We ran PBEsol on HfLi4Zn intermetallic [F-43m, no. 216] and found that its cell volume is 372.0 Å³ and its number of atoms in the cell is 24. We ran r2SCAN on Ag3In2 [P-3m1] and found that its cell volume is 105.5 Å³, its number of formula units Z is 1 and its volume per atom is 21.09 Å³. When SC16 aluminium arsenide is calculated with PET-OMAD-S (machine-learned potential), the cell volume is 335.7 Å³ and the number of formula units Z is 8. We ran r2SCAN+rVV10 on C15 ZrCr2 [Fd-3m, no. 227] and found that its cell volume is 390.2 Å³ and its number of atoms in the cell is 24. When FeSeS [Pmn21] is calculated with PET-OMat-S (machine-learned potential), the cell volume is 90.37 Å³ and the number of atoms in the cell is 6. When RbKPt [P63/mmc] is calculated with r2SCAN, the cell volume (Z = 2) is 189.2 Å³. We ran PBE+D3(BJ) on In2SeS [P-3m1, no. 164] and found that its cell volume is 221.0 Å³ and its number of atoms in the cell is 8. We ran HSE06+D3(BJ) on Pt3SSe5 [R3, no. 146] (remark: doubtful: it relaxed to a cell whose proportions differ from the given one's by over 8%) and found that its cell volume (hexagonal axes, Z = 3) is 506.4 Å³ and its volume per atom is 18.76 Å³. We ran rSCAN on NbAg [Pm-3m] and found that its cell volume is 35.61 Å³, its number of formula units Z is 1 and its volume per atom is 17.80 Å³. When CoSb2-type iridium dinitride is calculated with r2SCAN, the cell volume is 109.8 Å³, the number of formula units Z is 4 and the volume per atom is 9.150 Å³. We ran PET-OMat-S (machine-learned potential) on TaPd12 [Im-3] and found that its cell volume is 416.9 Å³ and its number of formula units Z is 2. We ran PET-MAD-S 1.6 (machine-learned potential) on CdHgZnS3 (cadmium mercury zinc sulfide) [P3m1, no. 156] and found that its cell volume is 141.7 Å³ and its number of formula units Z is 1. When Nb2C (niobium subcarbide) [P-3m1, no. 164] is calculated with PET-OMAD-S (machine-learned potential), the cell volume (Z = 1) is 41.49 Å³. When GaPSe3S [P1, no. 1] is calculated with r2SCAN+rVV10, the cell volume (6 atoms) is 149.2 Å³. We ran PBE on FeCo2CSn [P4/mmm, no. 123] and found that its cell volume is 57.13 Å³, its number of atoms in the cell is 5 and its volume per atom is 11.43 Å³. When CaMgBiH [P4/nmm] is calculated with HSE06, the cell volume is 176.2 Å³, the number of formula units Z is 2 and the volume per atom is 22.03 Å³. We ran SevenNet-l3i5 (machine-learned potential) on GaAlP2 (gallium aluminum phosphide) [R3m, no. 160] and found that its cell volume (hexagonal axes) is 249.3 Å³, its number of formula units Z is 3 and its volume per atom is 20.78 Å³. We ran PBEsol on GeSi8C [Cm, no. 8] and found that its cell volume (20 atoms) is 358.1 Å³. When Sr2CdTeO6 [Fm-3m] is calculated with r2SCAN+rVV10, the cell volume is 549.6 Å³, the number of atoms in the cell is 40 and the volume per atom is 13.74 Å³. When Ca3Cu4WO8 [C2/m] is calculated with HSE06, the cell volume is 469.1 Å³ and the number of atoms in the cell is 32. We ran PBEsol on YIn [Cmcm] and found that its cell volume is 213.0 Å³, its number of atoms in the cell is 8 and its volume per atom is 26.62 Å³. We ran GAM on V2Al intermetallic [Cmcm, no. 63] and found that its cell volume is 167.1 Å³ and its number of formula units Z is 4. We ran PET-OMat-S+D3(BJ) (machine-learned potential) on InAl2SbAs2 [I-4m2, no. 119] and found that its cell volume is 320.1 Å³ and its number of atoms in the cell is 12. We ran B3LYP on Na2Ti2As2O [I4/mmm, no. 139] and found that its cell volume is 258.3 Å³, its number of atoms in the cell is 14 and its volume per atom is 18.45 Å³. We ran PBE on IrCu3 [I4/mmm] and found that its cell volume (8 atoms) is 102.0 Å³. When SrAg2As2 (strontium silver arsenide) [I4/mmm, no. 139] is calculated with r2SCAN, the cell volume (Z = 2) is 222.4 Å³. When Ti5Co intermetallic [P4/mmm, no. 123] is calculated with HSE06, the cell volume (6 atoms) is 96.47 Å³ and the volume per atom is 16.08 Å³. When Al3GaSb4 (aluminum gallium antimonide) [P-43m, no. 215] is calculated with PET-OMAD-S (machine-learned potential), the cell volume is 231.9 Å³ and the number of formula units Z is 1. We ran r2SCAN+D4 on Ga4P3SCl [Pnma] and found that its cell volume is 773.6 Å³, its number of formula units Z is 4 and its volume per atom is 21.49 Å³. When BaGaP2N5 [P2_12_12_1, no. 19] is calculated with r2SCAN+rVV10, the cell volume (Z = 4) is 458.3 Å³. When ZrTa3Si4Te4 [I4mm, no. 107] is calculated with rVV10, the cell volume is 531.0 Å³ and the number of atoms in the cell is 24. When BeBr2 (beryllium dibromide) [Ibam, no. 72] is calculated with PBE0, the cell volume is 424.4 Å³, the number of formula units Z is 4 and the volume per atom is 35.37 Å³.